r2SCAN meta-GGA gives BaSnSi2O6 (Cmcm) a Fröhlich α (electrons) of 2.93, an electron-polaron binding energy E_b of 166 meV, a polaronic electron mass of 1.5 m₀, a Fröhlich electron-phonon coupling parameter for holes of 8.78 and a mean longitudinal optical phonon energy of 55 meV.